We ran DFT-r2SCAN on UNi2P2 (I4/mmm) and found that its cell volume (10 atoms) is 143.4 Å³ and its volume per atom is 14.34 Å³.
When Y6Pb3GeSi4 (No. 1) is calculated with DFT-PBEsol, the cell volume is 322.8 Å³ and the number of formula units Z is 1.
We ran mBEEF on Pb2GeSSe2 (Imm2) and found that its cell volume is 320.4 Å³ and its number of formula units Z is 2.
We ran DFT-r2SCAN on Sn4SSe3 (No. 65) and found that its cell volume is 424.7 Å³ and its number of formula units Z is 2.
We ran DFT (LDA) on α-MgH2 (P42/mnm) and found that its cell volume is 57.30 Å³ and its number of formula units Z is 2.
We ran DFT-HSE06 on tantalum pentoxide (Ta2O5) (No. 225) and found that its cell volume is 3963 Å³ and its number of atoms in the cell is 168.
When HfVN2 (No. 156) is calculated with DFT-PBE, the cell volume (Z = 3) is 123.9 Å³ and the volume per atom is 10.32 Å³.
We ran DFT-HSE06 on K2TlSb (Fm-3m) and found that its cell volume is 573.0 Å³ and its number of formula units Z is 4.
When Be2YN2Cl (P-6m2) is calculated with DFT-PBE, the cell volume is 71.26 Å³, the number of atoms in the cell is 6 and the volume per atom is 11.88 Å³.
When La3B2N4 (No. 71) is calculated with r2SCAN+rVV10, the cell volume (Z = 2) is 254.3 Å³.
When Y2Pd6Ge (No. 164) is calculated with DFT-r2SCAN, the cell volume (Z = 1) is 159.9 Å³ and the volume per atom is 17.77 Å³.
We ran DFT-r2SCAN on KNa2Au3As2 (No. 166) and found that its cell volume (hexagonal axes, 24 atoms) is 577.3 Å³.
When BaSr2O3 (No. 71) is calculated with Hartree-Fock+SOC, the cell volume is 231.9 Å³ and the number of formula units Z is 2.
When K3AlP2 (No. 15) is calculated with DFT-PBEsol, the cell volume (Z = 4) is 870.0 Å³.
We ran DFT-r2SCAN on MgNi3B2 (No. 191) and found that its cell volume is 60.66 Å³ and its number of atoms in the cell is 6.
When GeC3Si4O16 (No. 5) is calculated with DFT-r2SCAN, the cell volume (48 atoms) is 534.6 Å³.
When L10 NiFe is calculated with LAK (remark: not the ground state; doubtful: it relaxed to a cell whose proportions differ from the given one's by over 8%), the cell volume is 23.83 Å³ and the number of formula units Z is 1.
We ran DFT-r2SCAN on rubidium peroxide (Rb2O2) (No. 71) and found that its cell volume (8 atoms) is 176.8 Å³ and its volume per atom is 22.10 Å³.
We ran DFT-PBEsol on ScBiAl2O6 (No. 146) and found that its cell volume (hexagonal axes, 30 atoms) is 310.3 Å³.
We ran DFT (LDA) on Cd2SnPbGe2P2As2 (No. 1) and found that its cell volume is 232.2 Å³ and its number of atoms in the cell is 10.
When VCrB3 (Cmcm) is calculated with DFT-r2SCAN, the cell volume (20 atoms) is 160.6 Å³.
We ran DFT-r2SCAN on LaMg2TaO6 (No. 4) and found that its cell volume (Z = 2) is 235.8 Å³ and its volume per atom is 11.79 Å³.
When CsMgAs (No. 129) is calculated with DFT-PBEsol, the cell volume is 180.1 Å³ and the number of formula units Z is 2.
When NbMo3 (R-3m) is calculated with DFT (LDA), the cell volume (hexagonal axes) is 187.2 Å³ and the number of formula units Z is 3.
We ran PBE+D3 on In4Se3S (P3m1) and found that its cell volume is 231.8 Å³ and its number of formula units Z is 1.
We ran BEEF-vdW on Ba2SnBi (P4/mmm) and found that its cell volume is 155.8 Å³ and its number of formula units Z is 1.
When CsRa2SbBr2 (P-3m1) is calculated with r2SCAN+rVV10, the cell volume (Z = 1) is 275.6 Å³.
We ran MACE-MPA-0 (machine-learned potential) on ScSbY2O6 (R3) and found that its cell volume (hexagonal axes) is 853.9 Å³, its number of atoms in the cell is 60 and its volume per atom is 14.23 Å³.
We ran DFT-PBEsol on Cs3Cu8Se6 (No. 12) and found that its cell volume (Z = 2) is 733.7 Å³.
When WReS4 (No. 187) is calculated with rev-vdW-DF2, the cell volume is 106.8 Å³ and the number of formula units Z is 1.
We ran DFT-HSE06 on cadmium telluride (CdTe) (No. 160) and found that its cell volume (hexagonal axes) is 848.4 Å³, its number of atoms in the cell is 24 and its volume per atom is 35.35 Å³.
When Au2Bi (Fd-3m) is calculated with DFT-r2SCAN, the cell volume is 517.0 Å³, the number of atoms in the cell is 24 and the volume per atom is 21.54 Å³.